formula & space group & functional & result \\
\hline
W2O5Cl2 & #35 & r2SCAN+D4 & volume of the unit cell (Z = 2) 335.2 Å³ \\
AuB & #164 & DFT (r2SCAN) & volume of the unit cell (Z = 2) 51.89 Å³ \\
GaHf2GeTe2 & #115 & DFT (r2SCAN) & volume of the unit cell 127.7 Å³; number of formula units Z 1; volume per atom 21.29 Å³ \\
Zn6HgS6Se & #160 & PET-OMat-S (machine-learned potential) & volume of the unit cell (hexagonal axes) 905.0 Å³; number of formula units Z 3 \\
MgCdZnTe3 & P2 & PET-OMat-S (machine-learned potential) & volume of the unit cell 178.2 Å³; number of atoms in the cell 6; volume per atom 29.70 Å³ \\
Ti2NbMo5 & #131 & PET-OMAD-S (machine-learned potential) & volume of the unit cell 248.1 Å³; number of formula units Z 2 \\
C14H4I6N4 & #2 & r2SCAN+D3(BJ)-ATM+SOC & volume of the unit cell (Z = 1) 529.5 Å³; volume per atom 18.91 Å³ \\
C2H16Ga9N & #4 & rVV10 & volume of the unit cell 790.6 Å³; number of atoms in the cell 56 \\
orthorhombic zinc silicon nitride & #33 & PBE+D3 & volume of the unit cell (Z = 4) 165.0 Å³ \\
VPd6Zn5 & Cmmm & DFT (r2SCAN) & volume of the unit cell (Z = 2) 339.1 Å³ \\
Na3GaS3 & #14 & DFT (r2SCAN) & volume of the unit cell 626.9 Å³; number of atoms in the cell 28 \\
V12Al3As & #47 & DFT (r2SCAN) & volume of the unit cell 218.7 Å³; number of atoms in the cell 16 \\
Ni2Pd4Co3In3 & #156 & DFT (PBEsol) & volume of the unit cell (12 atoms) 170.1 Å³ \\
Ru3Ga & Fm-3m & PET-OMat-S (machine-learned potential) & volume of the unit cell 227.1 Å³; number of formula units Z 4 \\
hexagonal zinc indium sulfide & #164 & HSE06+D3 & volume of the unit cell 328.4 Å³; number of formula units Z 2; volume per atom 23.46 Å³ \\
Ti4Al3Si & P4/mmm & DFT (r2SCAN) & volume of the unit cell 124.1 Å³; number of formula units Z 1 \\